ML hafnium diselenide on a graphite electrode by r²SCAN+rVV10 => unrelaxed work of separation W$_{sep}$ 0.289 J m⁻², out-of-plane spacing between the 2D layer and the electrode 3.547 Å, contact work function 4.306 eV, sheet-induced vacuum level shift 0.675 eV